Simulation summary

Sn$_2$Na$_6$Se$_7$ (C2/c, No. 15) was studied in r2SCAN+rVV10, where its unit cell volume (60 atoms) equals 1645 Å³.

Within DFT (r2SCAN), Al$_2$NiY (Cmmm, No. 65) is found to have a unit cell volume (Z = 4) of 294.2 Å³.

La$_2$PNSe$_4$ (Cmme, No. 67) was studied in r2SCAN+rVV10, where its unit cell volume equals 749.1 Å³, its number of formula units Z equals 4 and its volume per atom equals 23.41 Å³.

Within DFT-PBE, PtPdNi2Si4 (Pm) is found to have a unit cell volume (8 atoms) of 110.4 Å³ and a volume per atom of 13.80 Å³.

HfFeTe (F$\bar{4}$3m, No. 216) was studied in DFT (r2SCAN), where its unit cell volume equals 217.9 Å³, its number of formula units Z equals 4 and its volume per atom equals 18.16 Å³.

TaInN$_2$ (P6$_3$/mmc, No. 194) was studied in DFT (r2SCAN), where its unit cell volume (8 atoms) equals 91.76 Å³.

scandium(III) chromate (Sc$_2$Cr$_3$O$_{12}$) (Fmm2, No. 42) was studied in r2SCAN+rVV10, where its unit cell volume equals 898.3 Å³, its number of formula units Z equals 4 and its volume per atom equals 13.21 Å³.

ScPd5As (P4/mmm) was studied in hybrid DFT (HSE06), where its unit cell volume equals 111.7 Å³ and its number of atoms in the cell equals 7.